Q: What does HSE06 with spin–orbit coupling give for holes in the valence band of Bi7O5F11 [C2, #5] (remark: The holes are so heavy that they may hop rather than move in bands, which the calculation assumes)?
A: The thermoelectric power at 300 K and a carrier density of 1e+18 cm⁻³ is 760 μV K⁻¹, the thermoelectric power at 300 K and a carrier density of 1e+19 cm⁻³ is 562 μV K⁻¹, the thermoelectric power at 300 K and a carrier density of 1e+20 cm⁻³ is 363 μV K⁻¹ and the thermoelectric power at 300 K and a carrier density of 1e+21 cm⁻³ is 157 μV K⁻¹.

Task: estimate the r2SCAN with spin–orbit coupling result for holes in the valence band of YLa3S6 [R-3, #148].
Answer: thermoelectric power at 300 K and a carrier density of 1e+18 cm⁻³ 611 μV K⁻¹, thermoelectric power at 300 K and a carrier density of 1e+19 cm⁻³ 415 μV K⁻¹ and thermoelectric power at 300 K and a carrier density of 1e+20 cm⁻³ 236 μV K⁻¹